First-principles data

NH4PCl4 in #1 | r2SCAN+D4 | formation enthalpy: -0.72 eV per atom
LuHfSbO6 in #13 | r2SCANh | formation enthalpy: -3.01 eV per atom